Simulation summary

SrGa2Si2O8 (C2/c) by r²SCAN → bulk modulus 84 GPa
Sr₇Sb₃O₂ (I4/mmm, tetragonal) by r2SCAN+rVV10 → bulk modulus 47 GPa
SrYAgSe3 (P21/m) by r2SCAN+rVV10 → bulk modulus 50 GPa
CaCdBi₂S₄Br₂ (C2/m, monoclinic) by GGA-PBEsol → bulk modulus 39 GPa